* junction between K0.5Ag0.5Ta0.25Nb0.75O3 and K0.5Ag0.5TaO3 grown on KTaO3(001): a dielectric-dependent hybrid+SOC (remark: this method failed a lab check: barrier for electrons) band offset CBM(K0.5Ag0.5TaO3) − CBM(K0.5Ag0.5Ta0.25Nb0.75O3) 0.639 eV